crystal & symmetry & functional & result \\
\hline
Cs$_3$Nb$_2$AsSe$_{11}$ & Cc, monoclinic & r²SCAN+D3 & cell volume V (Z = 4) 2137 Å³ \\
TaNb3 & Cmcm & BEEF-vdW & unit cell volume 291.4 Å³; number of formula units Z 4 \\
Hg$_4$Se$_3$Te & R3m, rhombohedral & BEEF-vdW & cell volume V (hexagonal axes) 804.1 Å³; number of formula units Z 3 \\
TaNb$_4$Se$_2$S$_2$ & C2/m, monoclinic & r²SCAN & unit-cell volume 324.3 Å³; number of formula units Z 2 \\
Ta$_6$FeBi$_2$ & P$\bar{6}$2m, hexagonal & GGA-PBEsol & conventional cell volume (9 atoms) 165.7 Å³; volume per atom 18.41 Å³ \\
Ta5Re3 & P4/mmm & GGA-PBEsol & cell volume 130.8 Å³; number of atoms in the cell 8; volume per atom 16.34 Å³ \\
Pb2MgSnTe4 & P2/m & GGA-PBEsol & unit-cell volume 247.8 Å³; number of atoms in the cell 8; volume per atom 30.97 Å³ \\
Cr$_4$BC & I422, tetragonal & MACE-MPA-0 (machine-learned potential) & unit cell volume (12 atoms) 107.3 Å³ \\